ringwoodite (Mg2SiO4) by MACE-MPA-0 (machine-learned potential) → volume of the conventional unit cell (56 atoms) 546.8 Å³
β-Sn-type InSb by r2SCAN → unit-cell volume (4 atoms) 109.9 Å³
CeNi2Al3 [P6/mmm, #191] by r2SCAN → volume of the unit cell 96.66 Å³, number of atoms in the cell 6
LuIn2Al [P4/mmm] by PET-OMAD-S (machine-learned potential) → cell volume V 86.30 Å³, number of atoms in the cell 4
CuFeV4O12 [P-1, #2] by CHGNet 0.3.0 (machine-learned potential) → volume of the unit cell 240.5 Å³, number of formula units Z 1
CaBaSn2O6 [P4/mmm, #123] by PBE → conventional cell volume (10 atoms) 140.0 Å³
LuCo2Si2 [I4/mmm, #139] by r2SCAN → conventional cell volume 138.9 Å³, number of atoms in the cell 10
CaLiScIn [F-43m, #216] by HSE06 → volume of the unit cell 396.7 Å³, number of atoms in the cell 16
ScGaAl2N4 [P3m1] by PBEsol → unit-cell volume 92.81 Å³, number of formula units Z 1, volume per atom 11.60 Å³
BaSrSnGeN4 [I-4] by MACE-MPA-0 (machine-learned potential) → unit cell volume 267.6 Å³, number of formula units Z 2
MgTe [P42/mnm, #136] by optB88-vdW → cell volume V (8 atoms) 292.4 Å³
Fe2NiB [I-4, #82] by PET-OMat-S (machine-learned potential) → cell volume V (Z = 8) 306.0 Å³
NiTa2 [Fm-3m, #225] by PET-OMAD-S (machine-learned potential) → volume of the conventional unit cell 204.4 Å³, number of atoms in the cell 12
Ta2Rh3Ge [P63/mmc, #194] by r2SCAN → cell volume (12 atoms) 182.2 Å³
YSc2Hf3C6 [C2/m, #12] by PET-OMAD-S (machine-learned potential) → cell volume (Z = 2) 308.6 Å³, volume per atom 12.86 Å³
Ni2InSn2 [Pmmn, #59] by r2SCAN → volume of the unit cell 180.1 Å³, number of formula units Z 2, volume per atom 18.01 Å³
TaWCo6 [P4/mmm] by EAM (force field) → conventional cell volume (Z = 1) 98.35 Å³
TaAs [P-6m2] by MS2 → conventional cell volume 34.02 Å³, number of atoms in the cell 2, volume per atom 17.01 Å³
FrRbK2Cl4 [P2/m, #10] by SCAN+rVV10 → volume of the conventional unit cell 276.3 Å³, number of formula units Z 1
KScSe2 [R-3m] by r2SCAN → conventional cell volume (hexagonal axes) 313.2 Å³, number of formula units Z 3, volume per atom 26.10 Å³
Sc2BiAlO6 [R3] by LAK → unit-cell volume (hexagonal axes) 355.8 Å³, number of atoms in the cell 30, volume per atom 11.86 Å³
pretulite (ScPO4) by PBEsol → volume of the conventional unit cell 250.8 Å³, number of atoms in the cell 24, volume per atom 10.45 Å³
α-PdSn2 by HSE06 → cell volume V 1042 Å³, number of formula units Z 16, volume per atom 21.71 Å³
CdAl4O7 [C2/c, #15] by r2SCAN → cell volume V (48 atoms) 585.4 Å³
α-quartz-type BeF2 by PET-OMat-S (machine-learned potential) → conventional cell volume 107.0 Å³, number of atoms in the cell 9, volume per atom 11.89 Å³
CrSn [P212121] by r2SCAN → unit-cell volume (8 atoms) 158.5 Å³, volume per atom 19.81 Å³
half-Heusler LiAlGe by PBEsol → volume of the unit cell (12 atoms) 211.3 Å³
Sr2W2O7 [C2/c, #15] by r²SCAN+U → volume of the conventional unit cell 595.8 Å³, number of atoms in the cell 44
LuAu4 [I4/mmm, #139] by PET-OMAD-S (machine-learned potential) → unit cell volume 193.9 Å³, number of formula units Z 2
Li4Zn4AsP3 [P-43m, #215] by PBE → volume of the unit cell 195.6 Å³, number of formula units Z 1
α-As2Te3 [C2/m, #12] by r²SCAN+D4 → unit-cell volume 591.4 Å³, number of formula units Z 4
La8RhIr4 [R-3m, #166] by r2SCAN → volume of the conventional unit cell (hexagonal axes) 1229 Å³, number of formula units Z 3